DFT results

HSE run on NaCa2Mg2V3O12 (I41/acd) finished: volume of the conventional unit cell (Z = 8) = 1910 Å³, volume per atom = 11.94 Å³
LDA run on PbBi (P-6m2) finished: unit-cell volume (2 atoms) = 58.61 Å³
GGA-PBEsol run on V2TaIr (P42/mmc) finished: unit-cell volume (8 atoms) = 116.4 Å³
rev-vdW-DF2 run on rock-salt NbC (Fm-3m) finished: unit cell volume (8 atoms) = 89.50 Å³